Calculated properties

Calculations on Cd2STe (space group R3m) with LDA yield a unit cell volume (hexagonal axes) of 340.0 Å³ and a number of atoms in the cell of 12.